DFT results

Compound	Space group	Theory	Result	observed
orthorhombic V10SrO15	Cmce	r2SCAN+U	single-crystal elastic constant C11 278 GPa; single-crystal elastic constant C12 114 GPa; single-crystal elastic constant C13 128 GPa; single-crystal elastic constant C22 259 GPa; single-crystal elastic constant C23 130 GPa; single-crystal elastic constant C33 269 GPa	-
Ba2AlSbS5	Pnma	r2SCAN+rVV10	single-crystal elastic constant C11 69.4 GPa; single-crystal elastic constant C12 17.7 GPa; single-crystal elastic constant C13 14.7 GPa; single-crystal elastic constant C22 68.5 GPa; single-crystal elastic constant C23 29.1 GPa; single-crystal elastic constant C33 48.8 GPa	-
tetragonal LiBO2	-	r2SCAN	single-crystal elastic constant C11 343 GPa; single-crystal elastic constant C12 41.7 GPa; single-crystal elastic constant C13 135 GPa; single-crystal elastic constant C33 241 GPa; single-crystal elastic constant C44 174 GPa; single-crystal elastic constant C66 108 GPa	-
PdGeTe4	P2/m	r2SCAN+rVV10	single-crystal elastic constant C46 13.9 GPa	-
hexagonal Ni3Mn	P63/mmc	r2SCAN	single-crystal elastic constant C11 297 GPa; single-crystal elastic constant C12 147 GPa; single-crystal elastic constant C13 100 GPa; single-crystal elastic constant C33 366 GPa; single-crystal elastic constant C44 69.5 GPa	-
ascharite (Mg2B2O6H2)	-	r2SCAN	single-crystal elastic constant C44 100 GPa; single-crystal elastic constant C55 33.4 GPa; single-crystal elastic constant C66 43.2 GPa; single-crystal elastic constant C15 -0.3 GPa; single-crystal elastic constant C25 -4.8 GPa; single-crystal elastic constant C35 -5.0 GPa	-
monoclinic CoCaTeO6	C2	r2SCAN+U	single-crystal elastic constant C46 -14.6 GPa	-
monoclinic MnCoS4	P21/c	r2SCAN	single-crystal elastic constant C11 232 GPa; single-crystal elastic constant C12 38.9 GPa; single-crystal elastic constant C13 63.0 GPa; single-crystal elastic constant C22 225 GPa; single-crystal elastic constant C23 44.5 GPa; single-crystal elastic constant C33 208 GPa	-
monoclinic Pd2Ca3Sr2	C2/m	r2SCAN	single-crystal elastic constant C44 19.5 GPa; single-crystal elastic constant C55 10.7 GPa; single-crystal elastic constant C66 19.5 GPa; single-crystal elastic constant C15 -0.5 GPa; single-crystal elastic constant C25 -0.5 GPa; single-crystal elastic constant C35 7.1 GPa	-
cubic InAuPdY	F-43m	r2SCAN	single-crystal elastic constant C11 132 GPa; single-crystal elastic constant C12 94.3 GPa; single-crystal elastic constant C44 21.7 GPa	-
tavorite LiNiSO4F	-	r2SCAN+U	single-crystal elastic constant C45 7.5 GPa; single-crystal elastic constant C46 3.0 GPa; single-crystal elastic constant C56 5.3 GPa	-
hexagonal SrC18	P-62m	r2SCAN+rVV10	single-crystal elastic constant C11 930 GPa; single-crystal elastic constant C12 141 GPa; single-crystal elastic constant C13 3.8 GPa; single-crystal elastic constant C33 57.7 GPa; single-crystal elastic constant C44 2.4 GPa	-
triclinic Sb8Se9S3	P-1	r2SCAN+rVV10	single-crystal elastic constant C11 83.3 GPa; single-crystal elastic constant C12 23.2 GPa; single-crystal elastic constant C13 15.6 GPa; single-crystal elastic constant C22 41.1 GPa; single-crystal elastic constant C23 14.3 GPa; single-crystal elastic constant C33 29.9 GPa	-
tetragonal Fe5MnTa2B2	P4/mbm	r2SCAN	single-crystal elastic constant C11 391 GPa; single-crystal elastic constant C12 130 GPa; single-crystal elastic constant C13 127 GPa; single-crystal elastic constant C33 273 GPa; single-crystal elastic constant C44 155 GPa; single-crystal elastic constant C66 154 GPa	-
triclinic MnMgBiO6	P-1	r2SCAN	single-crystal elastic constant C45 -8.7 GPa; single-crystal elastic constant C46 13.2 GPa; single-crystal elastic constant C56 5.5 GPa	-
tetragonal MoW4Ta5	P4/mmm	r2SCAN	single-crystal elastic constant C11 375 GPa; single-crystal elastic constant C12 196 GPa; single-crystal elastic constant C13 191 GPa; single-crystal elastic constant C33 369 GPa; single-crystal elastic constant C44 62.7 GPa; single-crystal elastic constant C66 62.8 GPa	-
orthorhombic Zn5CoY6	Immm	r2SCAN	single-crystal elastic constant C44 49.3 GPa; single-crystal elastic constant C55 27.5 GPa; single-crystal elastic constant C66 49.2 GPa	-
monoclinic Y4SiAsTe2	P2/m	r2SCAN+rVV10	single-crystal elastic constant C44 59.2 GPa; single-crystal elastic constant C55 59.1 GPa; single-crystal elastic constant C66 48.4 GPa; single-crystal elastic constant C15 -19.4 GPa; single-crystal elastic constant C25 19.2 GPa; single-crystal elastic constant C35 -0.2 GPa	-
orthorhombic GaTa5	Cmmm	r2SCAN	single-crystal elastic constant C11 259 GPa; single-crystal elastic constant C12 143 GPa; single-crystal elastic constant C13 169 GPa; single-crystal elastic constant C22 279 GPa; single-crystal elastic constant C23 162 GPa; single-crystal elastic constant C33 256 GPa	-
orthorhombic PrP3O9	C2221	r2SCAN	single-crystal elastic constant C44 13.2 GPa; single-crystal elastic constant C55 19.9 GPa; single-crystal elastic constant C66 29.6 GPa	-
Na2PbP2O7	P-1	r2SCAN	single-crystal elastic constant C45 4.4 GPa; single-crystal elastic constant C46 -0.2 GPa; single-crystal elastic constant C56 13.4 GPa	-
cubic SnNiCoHf	F-43m	r2SCAN	single-crystal elastic constant C11 228 GPa; single-crystal elastic constant C12 126 GPa; single-crystal elastic constant C44 92.6 GPa	-
monoclinic In2ZnAg2S5	Cm	r2SCAN	single-crystal elastic constant C46 -4.4 GPa	-
alpha-Zr	P63/mmc	r2SCAN	single-crystal elastic constant C11 154 GPa; single-crystal elastic constant C12 63.4 GPa; single-crystal elastic constant C13 63.6 GPa; single-crystal elastic constant C33 169 GPa; single-crystal elastic constant C44 33.8 GPa	C11 143.4 GPa (hcp, single crystal, 298 K), C12 72.8 GPa (hcp, single crystal, 298 K), C13 65.4 GPa (alpha, hcp, single crystal, 292.85 K, adiabatic), C33 164.8 GPa (hcp, single crystal, 298 K), C44 32 GPa (hexagonal, single crystal, 293 K)